Calculated properties

Crystal	Symmetry	System	Method	Result
tetragonal CsAuCl3 perovskite	I4/mmm	-	HSE06 with spin–orbit coupling	S (undoped, 600 K) -50 μV K⁻¹; S (undoped, 900 K) -39 μV K⁻¹
tetragonal ZnAu$_9$Ag$_2$	P4/mmm	-	r²SCAN	small-sphere absorption in water over the 400–700 nm range 32 μm²/μm³; small-sphere absorption in water over the 700–1350 nm range 1.0 μm²/μm³
rhombohedral ordered Ga$_{0.5}$Al$_{0.5}$P$_{0.125}$As$_{0.875}$	R3	Ge incorporated on the Al sublattice (Ge$_\text{Al}$) (site 2 of 2), 1 out of 8	r²SCAN	highest spin moment of any atom 0.103 μB
tetragonal Cu$_8$CaAs$_4$	I4/m	-	r²SCAN	shear modulus 23.7 GPa; Young's modulus (Y) 65.0 GPa; Poisson's coefficient ν 0.37; density 6.97 g/cc; bulk modulus under hydrostatic loading 85.7 GPa; A^U 1.9
MnSn2SbO8	Cmmm	-	r2SCAN+U	Néel temperature T$_N$ 12 K; MFA critical temperature T$_c$ 26 K; paramagnetic Curie–Weiss temperature -29 K
triclinic V$_2$MgO$_2$F$_6$	P1	-	r2SCAN+U	slope of E$_g$ versus pressure -52.8 meV/GPa; theoretical change in band gap per unit volumetric strain 1.91 eV; theoretical derivative of the smallest direct gap with respect to ln V 1.90 eV; relative change in magnetic moment per unit volumetric strain, (dM/M)/(dV/V) 0.09; bulk modulus under hydrostatic loading 36.3 GPa
monoclinic Cu$_3$Ni$_2$Ti$_2$	C2/m	-	r²SCAN	PDOS(E$_F$) of titanium 3d orbitals per eV per atom of Ti 0.77; PDOS(E$_F$) of nickel 3d orbitals per eV per atom of Ni 0.28; PDOS(E$_F$) of copper 3d orbitals per eV per atom of Cu 0.096
orthorhombic Rh$_5$Ge$_2$Si	Pbam	-	GGA-PBEsol	mean atomic volume 13.5 A^3/atom
orthorhombic PtNi$_2$Y$_6$	Immm	-	r²SCAN	yttrium 4d occupation number per atom 2.1; occupied Y 4d band centre relative to E$_F$ -1.64 eV; nickel 3d occupation number per atom 8.9; occupied Ni 3d band centre relative to E$_F$ -2.04 eV; platinum 5d occupation number per atom 8.9; occupied Pt 5d band centre relative to E$_F$ -3.47 eV
MgPb3SnS5	R3m	(11-20) surface, 6.1 Å film	SCAN	surface ionisation energy 4.62 eV
triclinic KO$_8$	P1	-	r²SCAN	electric field gradient (EFG) V$_{zz}$ at potassium nuclei 0.86 ×10²¹ V/m²; K-site field-gradient asymmetry parameter 0.87; absolute value of the nuclear quadrupole coupling constant of potassium 1.25 MHz; max. NQR freq. (K) 0.698 MHz
Na3Sr3SbP2	P-62m	-	r2SCAN+rVV10	Na–P nearest-neighbor distance 2.96 Å; Na–Sb nearest-neighbor distance 3.04 Å; Sr–P nearest-neighbor distance 3.26 Å